Calculated properties

compound; space group; theory; result
CuPt-ordered In0.5Al0.5P; R3m; r²SCAN; "unit cell volume (hexagonal axes) 275.7 Å³; number of atoms in the cell 12"
W2Nb; Fmmm; PET-MAD-S 1.6 (machine-learned potential); unit cell volume (Z = 4) 199.4 Å³